Computed values

At the r²SCAN level, monoclinic Ag4Ga2Mg2Zn (space group #12) shows a states at the Fermi level of 0.27 per eV per atom.